Calculated properties

formula, space group, theory, volume of the conventional unit cell [Å³], number of formula units Z
La2YBi2, P4/mbm, r2SCAN+rVV10, 330.9, 2